Calculated properties

| Compound | Space group | Functional | States at Fermi level with spin-orbit coupling [per eV per atom] |
|---|---|---|---|
| La2Rh4PtSn3 | P-4m2 | r²SCAN | 0.60 |